Na2BaCeCl8 in P2/m, #10 was studied in r²SCAN+rVV10, where its atomic volume equals 27.0 Å3/atom.
Within r²SCAN+rVV10 with HSE06 band edges, substitutional Al on the Mg site in ordered Mg0.25Cd0.75Te in P-43m, #215 (in the growth that favours it most) is found to have a defect formation energy ΔHD,q (q = +1, EF = EV) of -1.10 eV, a defect formation energy ΔHD,q (q = 0, EF = EV) of 0.88 eV and a defect formation energy ΔHD,q (q = -1, EF = EV) of 3.62 eV.
Within r²SCAN+rVV10, SrCaMgSbP in Cmc21, #36 is found to have a slope of Eg versus pressure of -27.0 meV/GPa, a calculated slope of Eg versus the natural logarithm of volume of 1.19 eV, a calculated volume deformation potential of the minimum direct band gap of 1.04 eV and a K of 44.2 GPa.
Within r²SCAN+U+rVV10 shifted to the HSE06 gap, FeCl6 in P-1, #2 is found to have a static refractive index n(0) of 2.74, a high-frequency dielectric constant ε∞ of 7.50, an index of refraction n for 589 nm light of 2.27, a long-wavelength refractive-index anisotropy of 1.798 and a direct absorption onset at α = 1 μm⁻¹ of 1.18 eV.
AgIrVO6 in P-31c, #163 was studied in r2SCAN meta-GGA, where its Vzz at the O nucleus equals 5.65 ×10²¹ V/m², its asymmetry parameter of the electric field gradient at O equals 0.69, its abs(CQ) for O equals 3.50 MHz and its O NQR frequency ν_NQR (highest line) equals 0.973 MHz.
Sr2MgBi2 in Cmc21 was studied in r²SCAN+rVV10 and r²SCAN, where its largest squared electromechanical coupling factor for thickness-shear vibration equals 13.5 %, its maximum effective transverse piezoelectric coefficient e31,f equals 0.87 C m⁻² and its highest piezoelectric harvester figure of merit equals 4.9 GPa.
YSn2 in Cmmm, #65 was studied in r2SCAN meta-GGA, where its interband part of Im ε(ω) at a photon energy of 3 eV equals 16 and its interband part of Im ε(ω) at a photon energy of 5 eV equals 8.5.
HoRhZn in Pnma, #62 was studied in r2SCAN meta-GGA (remark: metallic, and in good metals electrons carry most of the heat), where its B/G equals 3.40, its vl equals 3.96 km s⁻¹, its shear sound velocity equals 1.82 km s⁻¹, its Debye velocity equals 2.05 km s⁻¹, its Debye temperature equals 232 K and its minimum lattice thermal conductivity κ_min equals 0.61 W/(m·K).
YZn2Al in Cmcm, #63 was studied in r2SCAN meta-GGA, where its interband part of Im ε(ω) at a photon energy of 0.5 eV equals 67, its interband part of Im ε(ω) at a photon energy of 0.75 eV equals 48, its interband part of Im ε(ω) at a photon energy of 1 eV equals 36, its interband part of Im ε(ω) at a photon energy of 1.25 eV equals 25, its interband part of Im ε(ω) at a photon energy of 1.5 eV equals 19 and its interband part of Im ε(ω) at a photon energy of 2 eV equals 9.8.
Within HSE06+D3, NaCrSi2O6 in C2/c is found to have an E_form of -2.73 eV/atom.
Hf4ZnInN2 in P-6m2, #187 was studied in r2SCAN meta-GGA, where its ρ equals 11.88 g/cc, its ⟨dNN⟩ equals 2.423 angstrom, its unit-cell edge length a equals 3.234 angstrom, its unit-cell parameter c equals 14.24 angstrom and its ⟨dNN⟩ (Hf site, 3-fold coordination) equals 2.240 angstrom.
Within r2SCAN meta-GGA, Y4SiSe2S in P2/m is found to have a Tc using a Morel–Anderson pseudopotential μ* of 0.10 of 0.10 K and a Tc using a Morel–Anderson pseudopotential μ* of 0.16 of 0.00 K.
Within r²SCAN+U, Cs2NaMnF6 in I4/mmm, #139 is found to have a root mean square atomic displacement (F, ∥ c, 298 K) of 0.119 angstrom and a square root of the mean-square displacement (MSD) of F along an axis normal to c at 298 K of 0.124 angstrom.
EuCuTeF in P4/nmm was studied in GGA-PBEsol, where its atomic volume equals 19.3 Å3/atom.
Within rSCAN, Mg3Pd2Cu in P4/mmm, #123 is found to have an atomic volume of 15.5 Å3/atom.
Within r²SCAN+rVV10, CrP2N5 in P4/nmm, #129 is found to have a ρ of 3.33 g/cc, an energy above the convex hull of competing phases of 203 meV per atom and a crystal binding energy relative to isolated atoms of 4.70 eV/atom.
Sr2SnN2 in Cmce, #64 (at 600 K) was studied in r2SCAN meta-GGA, where its cubic-to-harmonic force ratio in percent at classical thermal displacements equals 27, its percent of heat-carrying phonon scattering due to four-phonon processes equals 13 and its percentage contribution of tunneling to thermal conductivity equals 15.
EuZn5 in P6/mmm, #191 was studied in r2SCAN meta-GGA, where its net magnetization equals 0.00 μB/atom.
Within r²SCAN with HSE06 band edges, substitutional P on the Al site in Al7BN8 in Cm, #8 (site 4b at 0.26 0.25 0.51) (remark: further charges may be stable) is found to have an average phonon energy ⟨ħω⟩ for hole trapping at a defect of charge -2 of 96 meV.
Within r²SCAN on a learned potential's paths, O diffusion via vacancies in Ca2Ti7O16 in R-3, #148 (ion charge: -2, path: the easiest) is found to have a diffusion barrier of 1.39 eV.
Within r²SCAN+U, BaCrP2O7 in P-1 (at 300 K) is found to have a lattice component of thermal conductivity (κl) of 2.1 W/(m·K), an isotopically pure lattice thermal conductivity of 2.1 W/(m·K), a lattice thermal conductivity of a polycrystal with 100 nm grains of 1.8 W/(m·K), a lattice thermal diffusivity αL of 1.0 mm²/s, an isochoric volumetric heat capacity of 2.10 MJ/(m³ K) and a heat-capacity-weighted anharmonic linewidth-to-frequency ratio in percent of 2.5.
Within r2SCAN meta-GGA, ScZr3Co8 in R3m, #160 is found to have a d ln M/d ln V of 1.76 and a K of 159 GPa.
Within HSE12, Cs2WO4 in I-42m is found to have a stiffness matrix element C33 of 15.29 GPa, a stiffness matrix element C44 of 1.56 GPa, a polycrystalline Poisson's ratio ν (Hill average) of 0.423, a polycrystalline longitudinal elastic wave velocity vl of 2.198 km s⁻¹, a polycrystalline transverse sound velocity of 0.805 km s⁻¹ and a Debye temperature derived from elastic moduli of 84.63 K.
Within GGA-PBEsol, Ba2SrIn in P4/mmm, #123 (remark: without LO-TO splitting) is found to have a top zone-centre optical mode of 93 1/cm.